CaCuSi in I4₁md by r²SCAN → calcium 3d density of states at the Fermi energy per eV per calcium atom 0.23, copper 3d density of states at the Fermi energy per eV per copper atom 0.12, silicon 3p density of states at the Fermi energy per eV per silicon atom 0.57
ZrAgSi in P-6m2 by r²SCAN → wavelength of the dip in reflectivity 400 nm, reflectance at the local minimum of the reflection spectrum 46 %